Simulation summary

Experimentally, unstrained BP (F-43m) has a bulk modulus of 172 GPa.
Task: estimate the DFT-PBEsol result for zinc blende BP (F4̄3m) (uniaxial strain ε = +1.5% along [111]).
Answer: compression modulus 162 GPa